Computed values

Compound; Symmetry; Method; Result
NiBaGe₂; R3̄m; r2SCAN; bulk modulus 72 GPa
Ag₂SeO₄; Fddd; r2SCAN; "average QTAIM charge of Ag 0.73 e; average QTAIM charge of Se 2.90 e; average QTAIM charge of O -1.09 e"